First-principles data

We ran r2SCAN on ScFeAl4 (Pmma) (remark: The state that began with all its spins parallel has moments of quite other sizes, and lies 18 meV per spin above this order in r2SCAN, which is far less than in the model. So its spins don't follow the model, and none of these values can be relied on) and found that its Neel temperature is 341 K, its mean field temperature is 421 K, its magnon bandwidth is 357 meV and its fastest magnon speed is 130 km/s.